Calculated properties

r2SCAN with HSE06 band edges run on Ba2MgSi2O7 (C2/c), Gd on Ba's site (remark: further charges may be stable) finished: unpaired electron count excluding 4f shells at charge +1 = 0.00, unpaired electron count excluding 4f shells at charge 0 = 1
r2SCAN with HSE06 band edges run on tetragonal BaSm₂PtO₅ (P4/mbm), magnesium incorporated on the samarium sublattice (remark: further charges may be stable) finished: unpaired electron count excluding 4f shells at charge 0 = 1, unpaired electron count excluding 4f shells at charge -1 = 0.00